- hexagonal BaBeSiO4 (P63): PBE-1/2 E_g^dir − E_g (PBE-1/2) 0.08 eV